BaIn2P2 in P21/m was studied in r2SCAN+SOC (remark: The undoped crystal's own electrons and holes change the coefficient by 10 μV/K or more up to 10¹⁹ per cm³ at 900 K, and the second set's often at heavier doping and lower temperature too. Those values hang on the gap, and on giving electrons and holes the same relaxation time. r2SCAN usually makes a gap too narrow. HSE06 gives these bands a gap of 0.96 eV), where its Seebeck coefficient S of the undoped material in its most conductive direction at 600 K equals -491 uV/K, its Seebeck coefficient S of the undoped material in its most conductive direction at 900 K equals -356 uV/K, its Seebeck coefficient S of the undoped material at 600 K along the axis of second-highest conductivity equals 36 uV/K, its Seebeck coefficient S of the undoped material at 900 K along the axis of second-highest conductivity equals 158 uV/K, its intrinsic thermopower along the third most conductive direction at 600 K equals 611 uV/K and its intrinsic thermopower along the third most conductive direction at 900 K equals 415 uV/K.